Computed values

When tetragonal Sr4Sn3O10 (strontium tin oxide) [#139] is calculated with hybrid DFT (HSE06), the cell length a is 4.063 Å, the c is 28.77 Å, the density is 6.061 g/cc and the nearest-neighbor distance averaged over all atoms is 2.173 Å.

When monoclinic CH5S [#9] is calculated with r2SCAN+rVV10, the C 2p electron count per atom (filled states) is 3.6, the occupied C 2p band centre relative to EF is -5.20 eV, the H 1s electron count per atom (filled states) is 0.6, the occupied H 1s band centre relative to EF is -5.32 eV, the S 3p electron count per atom (filled states) is 4.3 and the occupied S 3p band centre relative to EF is -4.10 eV.

When monoclinic Sr4Pd2Ag3 intermetallic [#12] is calculated with DFT (r2SCAN), the electronic density of states at the Fermi level N(EF) is 0.50 per eV per atom.

When orthorhombic HfTa14Nb intermetallic [#65] is calculated with DFT (r2SCAN), the (ρλ)_max (worst transport axis) is 7.62 ×10⁻¹⁶ Ω m².

We ran r2SCAN+rVV10 on P6/mmm YCu5(0001) on P63/mmc Hf(0001) and found that its work of separation W_sep is 3.74 J/m², its shortest interfacial contact distance is 2.54 Å and its contact potential Vc is 0.00561 eV.

When Fm-3m Cu(110)/Pbca ZnAs(100) is calculated with r2SCAN+rVV10 (remark: this method failed a lab check: work of separation), the work of separation W_sep is 1.88 J/m².

When a Sb-for-Ge substitution (next to 3 Ge, 2 Ni, 2 Pd and 2 Zr) in monoclinic Zr2PdNiGe4 (zirconium palladium nickel germanide) [#6] (on 1 of 16 sublattice sites) is calculated with DFT (LDA), the D(E) averaged from about 0.4 eV below to about 0.4 eV above EF is 0.412 states/eV per atom.

We ran DFT (LDA) on trigonal InGa3Tl4Se8 (indium gallium thallium selenide) [#156] (+1% biaxial strain parallel to (0001), zero out-of-plane strain) and found that its calculated energy gap is 0.00 eV.

We ran HSE06 + SOC on orthorhombic PtSnS (platinum tin sulfide) [#29] and found that its undoped electrical conductivity over relaxation time along the a axis at 600 K is 0.00030 ×10¹⁸ per Ω m s, its undoped electrical conductivity over relaxation time along the a axis at 900 K is 0.018 ×10¹⁸ per Ω m s, its b-axis electrical conductivity per relaxation time σ/τ of the undoped material at 600 K is 0.00043 ×10¹⁸ per Ω m s, its b-axis electrical conductivity per relaxation time σ/τ of the undoped material at 900 K is 0.026 ×10¹⁸ per Ω m s, its ratio of c-axis electrical conductivity to relaxation time at 600 K without doping is 0.00040 ×10¹⁸ per Ω m s and its ratio of c-axis electrical conductivity to relaxation time at 900 K without doping is 0.023 ×10¹⁸ per Ω m s.

We ran hybrid DFT (HSE06) on rhombohedral CdMn2TiO6 (cadmium manganese titanium oxide) [#146] and found that its lowest zone-center optical phonon frequency (negative if imaginary) is 125.1 1/cm.

When tetragonal SrLiZn intermetallic [#129] is calculated with DFT (PBEsol), the volume per atom is 26.5 A^3/atom.

When R-3m RbPrSe2(0001)/F-43m InP(111)B is calculated with r2SCAN+rVV10, the work of separation W_sep is 0.767 J/m², the shortest interfacial contact distance is 2.82 Å and the interface dipole potential step ΔV is -3.58 eV.

When amorphous 51SnO2·29GeO2·20WO3 is calculated with r2SCAN+rVV10 (remark: a learned potential made the glass), the average Z*(Ge) is 3.53 e, the average Z*(O) is -1.93 e, the average Z*(Sn) is 4.14 e and the average Z*(W) is 5.42 e.

When monoclinic AgO3Te [#11] is calculated with DFT (r2SCAN), the mean onsite force constant of the silver atoms is 51 N/m, the mean onsite force constant of the tellurium atoms is 516 N/m and the mean onsite force constant of the oxygen atoms is 198 N/m.

When W3B2 [Cmmm] is calculated with DFT (PBEsol), the heat of formation is -0.33 eV atom⁻¹.

When tetragonal La8Rh5Ag intermetallic [#82] is calculated with DFT (r2SCAN), the EFG tensor eigenvalue Vzz for Ag is -9.32 ×10²¹ V/m² and the silver electric field gradient (EFG) asymmetry parameter is 0.00.